Simulation summary

NaVSe2 (R-3m)
functional: r²SCAN
vibrational contribution to the free energy at 50 K: 28 meV atom⁻¹
vibrational contribution to the free energy at 100 K: 24 meV atom⁻¹
vibrational contribution to the free energy at 200 K: 4 meV atom⁻¹
vibrational contribution to the free energy at 298 K: -27 meV atom⁻¹
vibrational contribution to the free energy at 600 K: -166 meV atom⁻¹
vibrational contribution to the free energy at 1000 K: -410 meV atom⁻¹

ZrPd5As (P4/mmm)
functional: r²SCAN
n(Zr 4d) per atom summed over filled states: 2.7
EF-referenced center of mass of the occupied Zr 4d partial DOS: -3.60 eV
n(Pd 4d) per atom summed over filled states: 9.2
EF-referenced center of mass of the occupied Pd 4d partial DOS: -3.68 eV
n(As 4s) per atom summed over filled states: 1.6
EF-referenced center of mass of the occupied As 4s partial DOS: -12.20 eV

Ni8SiAs2 (C2/m)
functional: r²SCAN
E_form: -0.26 eV per atom

W2TaNbC4 (Pmmm)
functional: HSE
density of states N(E) averaged over approximately EF ± 0.2 eV: 0.334 states/eV per atom